Calculations on Th₃Pt (Cmcm) with r²SCAN yield an energy above hull of 8 meV/atom, a cohesive energy of 6.53 eV/atom, a states at Fermi level of 1.05 per eV per atom, an unenhanced Sommerfeld coefficient of 9.84 mJ/(mol K²), a density of 12.81 g/cm³ and a formation energy with spin-orbit coupling of -0.658 eV/atom.
Calculations on RuPd₅ (P6̄2m) with PBEsol+DMFT yield an electronic heat capacity coefficient γ of 45.018 mJ/(mol K²).